MoTaTe<sub>4</sub> in Pmma
functional: r2SCAN+D4
unit cell volume: 318.5 Å³
number of formula units Z: 2

Nb<sub>3</sub>Ta<sub>3</sub>Sb<sub>2</sub> in Pmm2
functional: PBE
conventional cell volume: 148.5 Å³
number of formula units Z: 1

rock salt HfC
functional: PBEsol
unit cell volume (8 atoms): 97.77 Å³

CaGeO<sub>3</sub> in C2/c
functional: r2SCAN
volume of the unit cell: 536.0 Å³
number of formula units Z: 8

HfSi<sub>2</sub>N<sub>4</sub> in P2<sub>1</sub>/m
functional: GFN1-xTB (tight binding)
cell volume V: 179.6 Å³
number of formula units Z: 2

Pt<sub>6</sub>HfY in R-3m
functional: r2SCAN
unit cell volume (hexagonal axes): 796.8 Å³
number of formula units Z: 6

Pt<sub>5</sub>Pd<sub>3</sub>Ge<sub>4</sub>Si<sub>4</sub> in Cm
functional: PET-OMAD-S (machine-learned potential)
unit-cell volume (32 atoms): 492.6 Å³

Mo<sub>2</sub>Ta in Fmmm
functional: PBEsol
volume of the conventional unit cell: 192.5 Å³
number of atoms in the cell: 12
volume per atom: 16.04 Å³

In<sub>4</sub>Se<sub>3</sub>S in P-6m2
functional: PBE+D3(BJ)
unit cell volume: 451.5 Å³
number of formula units Z: 2
volume per atom: 28.22 Å³

zinc-blende AlP in F-43m
functional: GFN1-xTB (tight binding)
cell volume V: 172.0 Å³
number of formula units Z: 4
volume per atom: 21.50 Å³

NbS in F-43m
functional: PBEsol
unit-cell volume: 161.0 Å³
number of formula units Z: 4

Li<sub>6</sub>Rb<sub>5</sub>B<sub>11</sub>O<sub>22</sub> in C2
functional: vdW-DF-cx
unit cell volume (Z = 2): 1101 Å³